vanadium aluminum carbide V5Al2C3 in R-3m, #166
functional: r²SCAN
ρλ along the worst axis: 69.1 ×10⁻¹⁶ Ω m²